DFT results

CdZnCl4 [P2/c] by r²SCAN+rVV10 -> net magnetic moment μ 0.00 Bohr magnetons per atom
VCo [P4/mmm] by PBE -> net magnetic moment μ 0.00 Bohr magnetons per atom
BaOs2O6 [C2/m, No. 12] by r2SCAN -> net magnetic moment μ 0.00 Bohr magnetons per atom
Eu6N3Br2F [P-3m1] by r²SCAN+rVV10 (remark: the magnetic order is undecided) -> net magnetic moment μ 1.17 Bohr magnetons per atom
BaZr2SnS6 [Pmc2_1, No. 26] by r2SCAN -> net magnetic moment μ 0.00 Bohr magnetons per atom
Cs4Pb4Sn5 [I4mm, No. 107] by r2SCAN -> net magnetic moment μ 0.00 Bohr magnetons per atom
Sr2Mg2Mn2Ge3 [I4mm, No. 107] by r2SCAN -> net magnetic moment μ 0.00 Bohr magnetons per atom
Fe2(AsO4)(PO4) [C2, No. 5] by r²SCAN+U -> net magnetic moment μ 0.00 Bohr magnetons per atom